Computed values

With r2SCAN meta-GGA, we obtain for CaZn2Al2 in I4/mmm a vibrational free energy (50 K) of 34 meV/atom, a vibrational free energy (100 K) of 31 meV/atom, a vibrational free energy (200 K) of 14 meV/atom, a vibrational free energy (298 K) of -13 meV/atom, a vibrational free energy (600 K) of -139 meV/atom and a vibrational free energy (1000 K) of -365 meV/atom.

With r2SCAN+U, we obtain for InSnMoO6 in P42nm a vibrational free energy (50 K) of 69 meV/atom, a vibrational free energy (100 K) of 68 meV/atom, a vibrational free energy (200 K) of 60 meV/atom, a vibrational free energy (298 K) of 45 meV/atom, a vibrational free energy (600 K) of -37 meV/atom and a vibrational free energy (1000 K) of -201 meV/atom.

Calculations on 6H-barium ruthenium trioxide in P63/mmc with r2SCAN meta-GGA yield a vibrational free energy (50 K) of 53 meV/atom, a vibrational free energy (100 K) of 51 meV/atom, a vibrational free energy (200 K) of 38 meV/atom, a vibrational free energy (298 K) of 17 meV/atom, a vibrational free energy (600 K) of -86 meV/atom and a vibrational free energy (1000 K) of -279 meV/atom.

With r2SCAN meta-GGA, we obtain for M-yttrium orthotantalate a vibrational free energy (50 K) of 68 meV/atom, a vibrational free energy (100 K) of 67 meV/atom, a vibrational free energy (200 K) of 58 meV/atom, a vibrational free energy (298 K) of 42 meV/atom, a vibrational free energy (600 K) of -44 meV/atom and a vibrational free energy (1000 K) of -212 meV/atom.

With r2SCAN+rVV10, we obtain for triclinic ZnIn2Te3S in P1 a vibrational free energy (50 K) of 23 meV/atom, a vibrational free energy (100 K) of 16 meV/atom, a vibrational free energy (200 K) of -10 meV/atom, a vibrational free energy (298 K) of -48 meV/atom, a vibrational free energy (600 K) of -207 meV/atom and a vibrational free energy (1000 K) of -479 meV/atom.

Calculations on tetragonal strontium indium aluminum telluride SrInAlTe4 in P4/nbm with r2SCAN+rVV10 yield a vibrational free energy (50 K) of 22 meV/atom, a vibrational free energy (100 K) of 14 meV/atom, a vibrational free energy (200 K) of -14 meV/atom, a vibrational free energy (298 K) of -53 meV/atom, a vibrational free energy (600 K) of -219 meV/atom and a vibrational free energy (1000 K) of -497 meV/atom.

Calculations on tetragonal Be2SnSiAs4 in I-4 with r2SCAN meta-GGA yield a vibrational free energy (50 K) of 49 meV/atom, a vibrational free energy (100 K) of 47 meV/atom, a vibrational free energy (200 K) of 34 meV/atom, a vibrational free energy (298 K) of 11 meV/atom, a vibrational free energy (600 K) of -96 meV/atom and a vibrational free energy (1000 K) of -296 meV/atom.

Calculations on Sr4FeNbO8 in Cmmm with r2SCAN+U yield a vibrational free energy (50 K) of 53 meV/atom, a vibrational free energy (100 K) of 50 meV/atom, a vibrational free energy (200 K) of 38 meV/atom, a vibrational free energy (298 K) of 16 meV/atom, a vibrational free energy (600 K) of -88 meV/atom and a vibrational free energy (1000 K) of -284 meV/atom.

Calculations on C8H9F8N4NiSb in P4/nmm with r2SCAN+rVV10 yield a vibrational free energy (50 K) of 165 meV/atom, a vibrational free energy (100 K) of 163 meV/atom, a vibrational free energy (200 K) of 155 meV/atom, a vibrational free energy (298 K) of 143 meV/atom, a vibrational free energy (600 K) of 81 meV/atom and a vibrational free energy (1000 K) of -43 meV/atom.

Calculations on cubic tantalum gold sulfide Ta5AuS in F-43m with r2SCAN meta-GGA yield a vibrational free energy (50 K) of 28 meV/atom, a vibrational free energy (100 K) of 24 meV/atom, a vibrational free energy (200 K) of 3 meV/atom, a vibrational free energy (298 K) of -29 meV/atom, a vibrational free energy (600 K) of -171 meV/atom and a vibrational free energy (1000 K) of -418 meV/atom.

With r2SCAN+rVV10, we obtain for orthorhombic cesium cadmium gold sulfide CsCdAuS2 in Cmme a vibrational free energy (50 K) of 23 meV/atom, a vibrational free energy (100 K) of 15 meV/atom, a vibrational free energy (200 K) of -14 meV/atom, a vibrational free energy (298 K) of -55 meV/atom, a vibrational free energy (600 K) of -222 meV/atom and a vibrational free energy (1000 K) of -504 meV/atom.

Calculations on cubic calcium iridium silicide Ca3Ir4Si4 in I-43m with r2SCAN meta-GGA yield a vibrational free energy (50 K) of 39 meV/atom, a vibrational free energy (100 K) of 36 meV/atom, a vibrational free energy (200 K) of 19 meV/atom, a vibrational free energy (298 K) of -7 meV/atom, a vibrational free energy (600 K) of -130 meV/atom and a vibrational free energy (1000 K) of -351 meV/atom.

Calculations on triclinic Tl2GeS3 in P-1 with r2SCAN+rVV10 yield a vibrational free energy (50 K) of 26 meV/atom, a vibrational free energy (100 K) of 18 meV/atom, a vibrational free energy (200 K) of -11 meV/atom, a vibrational free energy (298 K) of -51 meV/atom, a vibrational free energy (600 K) of -215 meV/atom and a vibrational free energy (1000 K) of -491 meV/atom.

Calculations on trigonal PbB2O3F2 in P31m with r2SCAN meta-GGA yield a vibrational free energy (50 K) of 98 meV/atom, a vibrational free energy (100 K) of 96 meV/atom, a vibrational free energy (200 K) of 88 meV/atom, a vibrational free energy (298 K) of 74 meV/atom, a vibrational free energy (600 K) of 2 meV/atom and a vibrational free energy (1000 K) of -144 meV/atom.

Calculations on MnAl2Se2S2 in C2 with r2SCAN meta-GGA yield a vibrational free energy (50 K) of 42 meV/atom, a vibrational free energy (100 K) of 39 meV/atom, a vibrational free energy (200 K) of 23 meV/atom, a vibrational free energy (600 K) of -121 meV/atom and a vibrational free energy (1000 K) of -337 meV/atom.

With r2SCAN meta-GGA, we obtain for HfZrO4 in Cmmm a vibrational free energy (50 K) of 65 meV/atom, a vibrational free energy (100 K) of 63 meV/atom, a vibrational free energy (200 K) of 54 meV/atom, a vibrational free energy (298 K) of 38 meV/atom, a vibrational free energy (600 K) of -49 meV/atom and a vibrational free energy (1000 K) of -220 meV/atom.